crystal; space group; functional; cell volume V [Å³]; number of atoms in the cell
NiMnSrGe2; C2; r2SCAN+rVV10; 565.1; 30